First-principles data

Within hybrid DFT (HSE06), the O_i defect in LiScO2 (I4_1/amd, No. 141) is found to have a (0/+) thermodynamic transition level above the valence band edge of 0.59 eV, a (0/+) thermodynamic transition level below the conduction band edge of 5.16 eV, a (2−/0) thermodynamic transition level above the valence band edge of 3.39 eV and a (2−/0) thermodynamic transition level below the conduction band edge of 2.37 eV. VHBrCl6 (P1, No. 1) was studied in r2SCAN+rVV10, where its V 3d orbital occupancy per atom equals 3.5, its centroid of the occupied V 3d PDOS (E_VBM = 0) equals -3.16 eV, its H 1s orbital occupancy per atom equals 0.4, its centroid of the occupied H 1s PDOS (E_VBM = 0) equals -6.30 eV, its Br 4p orbital occupancy per atom equals 4.9 and its centroid of the occupied Br 4p PDOS (E_VBM = 0) equals -2.29 eV. Bi3BS6 (Cmc2_1, No. 36) was studied in r2SCAN shifted to the HSE06 gap with spin–orbit coupling, where its static index of refraction (electronic only) equals 3.57, its ε∞ equals 12.7, its refractive index at 589 nm equals 4.71, its long-wavelength birefringence equals 0.184, its Δn at 589 nm equals 0.398 and its direct absorption onset at α = 1 μm⁻¹ equals 1.56 eV. Within HSE06 with spin–orbit coupling, p-type conduction in AgZrF5 (Immm, No. 71) is found to have a thermoelectric power at 900 K and a carrier density of 1e+18 cm⁻³ of 822 μV/K, a thermoelectric power at 900 K and a carrier density of 1e+19 cm⁻³ of 624 μV/K, a thermoelectric power at 900 K and a carrier density of 1e+20 cm⁻³ of 425 μV/K and a thermoelectric power at 900 K and a carrier density of 1e+21 cm⁻³ of 224 μV/K. Within DFT (r2SCAN), BaVO3Cl (Pnma) (at 600 K) is found to have a third-order force as a percentage of the second-order force for classical thermal displacements of 22, a percentage of the inverse lifetime of heat-carrying phonons due to four-phonon collisions of 18 and a Wigner coherence term as a percentage of total κL of 25. WRu3Al2 (P4/mmm, No. 123) (ε_biax = +2% in the (100) plane) was studied in DFT (PBEsol) (remark: without LO-TO splitting), where its highest Γ-point phonon frequency equals 339 cm-1. Within DFT (r2SCAN), AgHf2O3(BO3) (P321, No. 150) is found to have a net magnetic moment μ of 0.00 Bohr magnetons per atom. Within DFT (r2SCAN), Pt12In3Sb (P4/mmm, No. 123) is found to have an absorption cross section per unit volume of a small sphere in water from 400 to 700 nm of 10 μm²/μm³ and an absorption cross section per unit volume of a small sphere in water from 700 to 1350 nm of 2.5 μm²/μm³.